Calculations on Ta2MoCo (P4/mmm) with hybrid DFT (HSE06) yield a cell volume of 61.31 Å³ and a number of atoms in the cell of 4.
Calculations on Sr3CuTiO6 (C2/c) with PET-OMat-S (machine-learned potential) yield a volume of the conventional unit cell (44 atoms) of 619.4 Å³.
With DFT-PBEsol, we obtain for Nb2CoAl8 (P4/mmm, #123) a volume of the conventional unit cell of 168.0 Å³ and a number of atoms in the cell of 11.
Calculations on CaSn2 (P-3m1, #164) with HISS yield a unit cell volume (Z = 1) of 91.69 Å³.